First-principles data

DFT-HSE06 run on tetragonal intermetallic MnNi14Sn (P4/mmm, #123) (remark: another spin order may be lower) finished: magnetic moment = 14.29 μB per formula unit
DFT-r2SCAN run on Zr4CN3 (Pm-3m) finished: total magnetic moment per formula unit = 0.00 μB
r2SCAN+rVV10 run on CsInSiS4 (C2) finished: total magnetic moment per formula unit = 0.00 μB
DFT-r2SCAN run on monoclinic strontium manganese neptunium sulfide (Sr2MnNpS6) (P21/c, #14) finished: net moment per formula unit = 6.0 μB
DFT-r2SCAN run on monoclinic intermetallic CaCoZn (Cm, #8) finished: net moment per formula unit = 1.36 μB
DFT-r2SCAN run on tetragonal intermetallic Pd2Au7In3 (P4/mmm, #123) finished: net magnetic moment = 0.00 μB/formula unit
DFT-r2SCAN run on monoclinic intermetallic MgIn2Sn2 (C2/m, #12) finished: magnetic moment = 0.00 μB per formula unit
r2SCAN+rVV10 run on trigonal intermetallic Cd4Zn (P-3m1, #164) finished: magnetic moment per formula unit = 0.00 μB
DFT-r2SCAN run on HfZr3Re6Zn2 (P3m1) finished: net magnetic moment = 0.00 μB per formula unit
DFT-HSE06 run on hexagonal cerium silver germanide (CeAgGe) (P63mc, #186) (remark: other calculations of this phase find no net moment) finished: total magnetization per formula unit = 1.01 Bohr magnetons
DFT-PBE run on triclinic BCAO (P-1, #2) finished: net magnetic moment = 0.00 μB per formula unit
DFT-r2SCAN run on cubic intermetallic MgZrCoPt (F-43m, #216) finished: total magnetic moment = 0.00 μB per formula unit
DFT-r2SCAN run on monoclinic sulfur trioxide (Cc, #9) finished: total magnetic moment per formula unit = 0.00 μB
DFT-PBEsol run on tetragonal palladium beryllium phosphide (Pd3Be2P) (P4/mmm, #123) finished: total magnetization per formula unit = 0.00 Bohr magnetons
r2SCAN+U+rVV10 run on rhombohedral cesium mercury cobalt bromide (CsHgCo2Br8) (R-3, #148) finished: total magnetic moment = 0.00 μB per formula unit
r2SCANh run on rhombohedral Rb2W(O2)4 (R-3c, #167) finished: total spin moment = 0.00 μB/formula unit
DFT-PBEsol run on monoclinic yttrium bismuth hafnium oxide (YBiHf2O8) (P2, #3) finished: total spin moment = 0.00 μB/formula unit
rVV10 run on MoSbF (P-6m2) (remark: another spin order may be lower) finished: total magnetic moment per formula unit = 1.02 μB
vdW-DF3-opt2 run on rhombohedral Nb4SiS8F3 (R3m, #160) finished: total magnetization per formula unit = 0.00 Bohr magnetons
DFT-r2SCAN run on K2W2O7 (I4/mmm) finished: magnetic moment = 0.00 μB per formula unit
WC run on cubic potassium cobalt fluoride (K2CoF6) (Fm-3m, #225) finished: magnetic moment per formula unit = 1.00 μB
DFT-PBEsol run on rhombohedral intermetallic DyLu2Co9 (R-3m, #166) (remark: 4f moments left out) finished: total spin moment per formula unit = 10.59 μB
r2SCAN+rVV10 run on rhombohedral intermetallic RuNi2Cu (R3m, #160) (remark: another spin order may be lower) finished: net magnetic moment = 1.23 μB/formula unit
DFT-r2SCAN run on cubic lithium copper hafnium sulfide (LiCu3HfS4) (P-43m, #215) finished: total spin moment per formula unit = 0.00 μB
DFT-PBE run on trigonal V2SSe3 (P3m1, #156) (remark: another spin order may be lower) finished: magnetic moment per formula unit = 1.70 μB
DFT-r2SCAN run on monoclinic manganese chromium niobium telluride (MnCrNbTe4) (Cm, #8) finished: net moment = 0.00 μB/formula unit
DFT-r2SCAN run on monoclinic silver cadmium indium sulfide (AgCdInS3) (Cm, #8) finished: net moment = 0.00 μB/formula unit
HSE06+D3 run on orthorhombic lithium cadmium tin sulfide (Li2CdSnS4) (Pmn21, #31) finished: net magnetic moment = 0.00 μB/formula unit
DFT-HSE06 run on tetragonal intermetallic FeSnAl (I4mm, #107) (remark: other calculations of this phase find no net moment) finished: magnetic moment = 1.18 μB per formula unit
DFT-r2SCAN run on Sc2TiO5 (Cmcm) finished: total magnetic moment = 0.00 μB/formula unit
r2SCANh run on tetragonal CuAlSi2N4 (I-4, #82) finished: net moment per formula unit = 0.00 μB
HISS run on Cr4Zn2CAs (P-3m1) (remark: another spin order may be lower) finished: magnetic moment = 15.73 μB per formula unit